Simulation summary

| formula | symmetry | case | method | remark | result |
|---|---|---|---|---|---|
| tetragonal Pb3S2Se | I4/mmm, #139 | - | WC | - | hole effective mass (harmonic mean over directions) 0.124 m_e |
| OsTe2 | Pnnm | Br on Te's site | r2SCAN with HSE06 band edges | - | donor level (+/0) above Ev 0.66 eV; donor level (+/0) below Ec 0.46 eV; acceptor level (0/-) above Ev 0.96 eV; acceptor level (0/-) below Ec 0.16 eV |
| rhombohedral Zn7S4Se3 | R3m, #160 | - | PBEsol | - | lowest q = 0 optical phonon frequency ν_opt (minus sign if imaginary) 31.46 cm^-1; average high-frequency dielectric constant 6.594; average κL at room temperature 13.68 W m-1 K-1; phonon thermal conductivity κph in the plane normal to c at room temperature 14.74 W m-1 K-1; c-axis phonon thermal conductivity κph at room temperature 11.56 W m-1 K-1; average κL at room temperature (isotopically pure) 14.26 W m-1 K-1 |
| (010) orthorhombic CsAu2 surface | Pmma, #51 | - | r2SCAN+rVV10 | - | γ_surf 0.37 J/m² |
| trigonal Cd2ZnS2Te | P3m1, #156 | - | r2SCAN | without LO-TO splitting | highest optical phonon frequency at Γ 297 cm^-1 |
| NbSi2 deposited on c-BN(001) | - | - | r2SCAN | - | γ_int 3.88 J/m² |
| triclinic VFeRu3 | P-1, #2 | - | r2SCAN | - | V 3d projected DOS at the Fermi level (states/eV per V atom) 0.98; Fe 3d projected DOS at the Fermi level (states/eV per Fe atom) 0.79; Ru 4d projected DOS at the Fermi level (states/eV per Ru atom) 0.60 |
| rhombohedral MgBi2Te4 | R-3m, #166 | - | optB88-vdW | - | electron effective mass m* 0.12 m_e |
| tetragonal EuSrTi2O6 | I-42m, #121 | at 4 GPa | PBEsol+SOC | - | net magnetization 0.67 μB per atom |
| triclinic MnAlW2O8 | P-1, #2 | - | r2SCAN+U | - | energy separation to the next valence band of the same spin 0.03 eV |
| monoclinic Bi3AsSe3 | P2_1/m, #11 | - | HSE06 + spin-orbit coupling | - | ratio of electrical conductivity to relaxation time at room temperature without doping 0.52 ×10¹⁸ per Ω m s; ratio of electrical conductivity to relaxation time at 600 K without doping 2.8 ×10¹⁸ per Ω m s; ratio of electrical conductivity to relaxation time at 900 K without doping 6.8 ×10¹⁸ per Ω m s |
| Rb4P2O7 | P63/mmc | - | r2SCAN | - | energy above hull (E_hull) 0.0 meV/atom; cohesive energy of the solid 4.69 eV per atom; density ρ 3.42 g/cm3 |
| orthorhombic V2SiO4 | Pnma, #62 | at 300 K | r2SCAN+U | - | lattice component of thermal conductivity (κl) 20 W m-1 K-1; phonon thermal conductivity of the isotopically pure crystal 20 W m-1 K-1; lattice thermal conductivity at a grain size of 100 nm 10 W m-1 K-1; thermal diffusivity α (lattice only) 7.7 mm²/s; CV/V 2.59 MJ/(m³ K); anharmonic phonon linewidth as a percentage of phonon frequency (weighted by heat capacity) 0.73 |
| orthorhombic Hg3ZnSeSTe2 | Amm2, #38 | - | r2SCAN+D3(BJ)-ATM | - | V/N 29.3 Å3/atom |
| orthorhombic Ir3Au | Cmmm, #65 | on the lattice of Pt3Au | r2SCAN | - | nearest-neighbor distance averaged over all atoms 2.791 Å; Ir-site bond length averaged over the 12 nearest neighbours 2.816 Å |
| melt-quenched amorphous N18.18O45.45Si36.36 | - | - | r2SCAN+rVV10 | a learned potential made the glass; the cells have voids | Cahill–Pohl κ_min at room temperature 1.2 W m-1 K-1; high-T Cahill-Watson-Pohl minimum thermal conductivity 1.5 W m-1 K-1; vL 7.01 km s⁻¹; transverse sound velocity vt 4.11 km s⁻¹ |